DFT results

Compound & Space group & Theory & Result \\
\hline
AuGaSiF6 & P3 & r2SCAN & energy relative to the most stable decomposition products 70 meV atom⁻¹; DOS(E$_F$) 0.09 per eV per atom \\
Ti$_2$O$_2$N & C2/m & r2SCAN & energy relative to the most stable decomposition products 29 meV atom⁻¹; DOS(E$_F$) 0.28 per eV per atom \\
Na2BeF4 & Ama2 & r2SCAN & energy relative to the most stable decomposition products 8 meV atom⁻¹ \\
InGeAsS & P63mc & r2SCAN+rVV10 & energy relative to the most stable decomposition products 49 meV atom⁻¹ \\